First-principles data

YFe7Co5 (Imm2); r²SCAN; atomic volume 13 A^3/atom